L12 Ni₃Ge (Pm-3m, #221) | CHGNet 0.3.0 (machine-learned potential) | volume of the unit cell (4 atoms): 45.44 Å³
monoclinic titanium orthosilicate (P2, #3) | rigid-ion Morse (force field) | volume of the unit cell (18 atoms): 279.8 Å³
hexagonal TiWS₂Te₂ (P-6m2, #187) | PBE+D3(BJ) | volume of the unit cell: 125.0 Å³ | number of atoms in the cell: 6
delafossite CuYO₂ (R-3m, #166) | hybrid DFT (HSE06) | volume of the unit cell (hexagonal axes): 183.8 Å³ | number of formula units Z: 3
K3BiPu2O9 (C2) | r²SCAN+U | volume of the unit cell: 490.2 Å³ | number of atoms in the cell: 30
rhombohedral In₆Ag₇ (R-3m, #166) | MACE-MPA-0 (machine-learned potential) | volume of the unit cell (hexagonal axes): 840.2 Å³ | number of formula units Z: 3
orthorhombic TiAg₃LiSe₂S₂ (Cmm2, #35) | DFT (r2SCAN) | volume of the unit cell (18 atoms): 437.8 Å³
CdSnSb2 (R3m) | DFT (PBEsol) | volume of the unit cell (hexagonal axes): 412.5 Å³ | number of atoms in the cell: 12
Ba4WO7 (C2/c) | hybrid DFT (HSE06) | volume of the unit cell: 836.2 Å³ | number of atoms in the cell: 48
CaZn5Se2Te4 (P3m1) | PET-OMat-S (machine-learned potential) | volume of the unit cell: 354.4 Å³ | number of formula units Z: 1
UNi5 (F-43m) | MACE-MPA-0 (machine-learned potential) | volume of the unit cell (Z = 4): 312.3 Å³ | volume per atom: 13.01 Å³
orthorhombic PtCaBaSi₃ (Fmmm, #69) | DFT (r2SCAN) | volume of the unit cell: 1121 Å³ | number of atoms in the cell: 48 | volume per atom: 23.35 Å³
monoclinic Hf₃Sc₂N₄ (C2/m, #12) | DFT (r2SCAN) | volume of the unit cell: 230.6 Å³ | number of formula units Z: 2
Sb2Se3 (P21/m) | DFT (r2SCAN) | volume of the unit cell: 298.3 Å³ | number of formula units Z: 2
tetragonal Cu₂MgSm₂ (P4/mbm, #127) | DFT (r2SCAN) | volume of the unit cell: 224.1 Å³ | number of formula units Z: 2
rhombohedral Nb₆SrK₂F₁₈ (R-3, #148) | DFT (r2SCAN) | volume of the unit cell (hexagonal axes, Z = 3): 1220 Å³ | volume per atom: 15.06 Å³
monoclinic ReBi₂CuO₆ (C2/m, #12) | hybrid DFT (HSE06) | volume of the unit cell (Z = 2): 272.9 Å³
tetragonal VZrSb (I4/mmm, #139) | DFT (PBEsol) | volume of the unit cell: 227.6 Å³ | number of atoms in the cell: 12
monoclinic Co₂Rb₂O₅ (C2/m, #12) | r²SCAN+U | volume of the unit cell (18 atoms): 275.8 Å³ | volume per atom: 15.32 Å³
Co10TiAl (Imm2) | DFT (r2SCAN) (remark: doubtful) | volume of the unit cell: 270.4 Å³ | number of formula units Z: 2
rhombohedral GaIn₃As₄ (R3m, #160) | DFT (PBEsol) | volume of the unit cell (hexagonal axes): 644.8 Å³ | number of atoms in the cell: 24
SrSnO3 (R-3) | hybrid DFT (HSE06) | volume of the unit cell (hexagonal axes): 441.7 Å³ | number of formula units Z: 6 | volume per atom: 14.72 Å³
K3Ce3PuS8 (R-3m) | r²SCAN+rVV10 | volume of the unit cell (hexagonal axes, Z = 3): 1308 Å³ | volume per atom: 29.06 Å³
Ba2Sr2SnS5 (Cm) | DFT (LDA) | volume of the unit cell: 550.0 Å³ | number of formula units Z: 2 | volume per atom: 27.50 Å³
rhombohedral GaIn₃P₄ (R3m, #160) | DFT (PBEsol) | volume of the unit cell (hexagonal axes): 577.5 Å³ | number of formula units Z: 3 | volume per atom: 24.06 Å³
orthorhombic NaPS₃ (C222₁, #20) | DFT (r2SCAN) | volume of the unit cell: 480.6 Å³ | number of atoms in the cell: 20
Cs4Au2AsP (Amm2) | hybrid DFT (HSE06) | volume of the unit cell: 587.8 Å³ | number of formula units Z: 2
CdZnSeTe (R3m) | PET-MAD-S 1.6 (machine-learned potential) | volume of the unit cell (hexagonal axes): 344.0 Å³ | number of formula units Z: 3
tetragonal Al₂CuRu₂ (I4mm, #107) | PET-OMat-S (machine-learned potential) | volume of the unit cell: 133.6 Å³ | number of atoms in the cell: 10
cubic CrKH₃ (Pm-3m, #221) | DFT (LDA) | volume of the unit cell (5 atoms): 53.24 Å³ | volume per atom: 10.65 Å³
Y3Ga5O12 (Ia-3d) | rVV10 | volume of the unit cell: 1933 Å³ | number of atoms in the cell: 160
KCaBi (P4/nmm) | hybrid DFT (HSE06) | volume of the unit cell (Z = 2): 246.7 Å³